HSE06 gives a Ti–F defect pair (Ti$_{\mathrm{Hf}}$–F$_{\mathrm{O}}$) in hafnon (HfSiO$_4$) a net spin moment at charge +1 of 0 Bohr magnetons, a net spin moment at charge 0 of 1 Bohr magnetons, a net spin moment at charge -1 of 2 Bohr magnetons and a net spin moment at charge -3 of 2 Bohr magnetons.